{"compound": "YMn₂Pb₂", "space_group": "#139", "method": "HSE", "remark": "not the ground state", "cell volume V (Z = 2) [Å³]": 248.9}
{"compound": "CrHg3", "space_group": "I4/mmm", "method": "DFT-LDA", "remark": "not the ground state", "cell volume V (8 atoms) [Å³]": 152.5}
{"compound": "Sn₂ScSbS₅", "space_group": "#160", "method": "rVV10", "cell volume V (hexagonal axes, 27 atoms) [Å³]": 683.4, "volume per atom [Å³]": 25.31}
{"compound": "CdPbAsSb", "space_group": "I212121", "method": "GGA-PBEsol", "cell volume V [Å³]": 520.8, "number of formula units Z": 4}
{"compound": "Y₂Ag₂ZrTiS₈", "space_group": "#12", "method": "SCAN+rVV10", "cell volume V [Å³]": 629.5, "number of formula units Z": 2, "volume per atom [Å³]": 22.48}
{"compound": "Cu2(HF)2(HF2)F2", "space_group": "C2/c", "method": "r2SCAN+U", "cell volume V (44 atoms) [Å³]": 509.5}
{"compound": "zinc-blende lead selenide", "method": "PET-OMAD-S (machine-learned potential)", "cell volume V (Z = 4) [Å³]": 309.7, "volume per atom [Å³]": 38.72}
{"compound": "Au₅InSb", "space_group": "#123", "method": "BEEF-vdW", "cell volume V (7 atoms) [Å³]": 152.1}
{"compound": "Cu₂Ga₂SSe₃", "space_group": "#5", "method": "optPBE-vdW", "cell volume V [Å³]": 353.8, "number of formula units Z": 2}
{"compound": "GeTeSe₄", "space_group": "#65", "method": "MACE-MPA-0 (machine-learned potential)", "cell volume V (12 atoms) [Å³]": 334.9}
{"compound": "La₂YLuO₆", "space_group": "#187", "method": "SevenNet-l3i5+D3(BJ) (machine-learned potential)", "cell volume V (Z = 1) [Å³]": 199.6, "volume per atom [Å³]": 19.96}
{"compound": "Ru₂TiSn", "space_group": "#123", "method": "r²SCAN", "cell volume V (4 atoms) [Å³]": 61.32, "volume per atom [Å³]": 15.33}
{"compound": "Y₂Pd₂CdHgGe₄", "space_group": "#21", "method": "r²SCAN", "cell volume V [Å³]": 391.6, "number of formula units Z": 2}
{"compound": "ErMoC₂", "space_group": "#62", "method": "r²SCAN", "cell volume V (16 atoms) [Å³]": 203.2}
{"compound": "CoNiSi4", "space_group": "P4/mmm", "method": "DFT-LDA", "cell volume V [Å³]": 74.70, "number of formula units Z": 1}
{"compound": "In₃GaAl₄N₆P₂", "space_group": "#8", "method": "GGA-PBEsol", "cell volume V [Å³]": 461.3, "number of formula units Z": 2}
{"compound": "Sr₂PdPtGe₆", "space_group": "#38", "method": "HSE", "cell volume V [Å³]": 412.1, "number of formula units Z": 2, "volume per atom [Å³]": 20.61}
{"compound": "ZnP₃S₃", "space_group": "#2", "method": "r2SCAN+rVV10", "cell volume V (Z = 4) [Å³]": 605.9, "volume per atom [Å³]": 21.64}
{"compound": "GaVS2Se2", "space_group": "P-6m2", "method": "PBE+D3(BJ)", "cell volume V [Å³]": 111.0, "number of formula units Z": 1}
{"compound": "KYTi₂O₆", "space_group": "#123", "method": "MACE-MPA-0 (machine-learned potential)", "cell volume V (10 atoms) [Å³]": 118.4, "volume per atom [Å³]": 11.84}
{"compound": "Hg₂SSe", "space_group": "#156", "method": "GGA-PBEsol", "cell volume V [Å³]": 108.6, "number of formula units Z": 1}
{"compound": "InGa₃P₂Sb₂", "space_group": "#35", "method": "r²SCAN", "cell volume V [Å³]": 411.8, "number of formula units Z": 2}
{"compound": "Hf₂TiSnS₈", "space_group": "#8", "method": "PBE+D3(BJ)", "cell volume V [Å³]": 506.6, "number of formula units Z": 2}
{"compound": "Ga₂Al₃P₂As₃", "space_group": "#8", "method": "MACE-MPA-0+D3(BJ) (machine-learned potential)", "cell volume V [Å³]": 434.4, "number of atoms in the cell": 20, "volume per atom [Å³]": 21.72}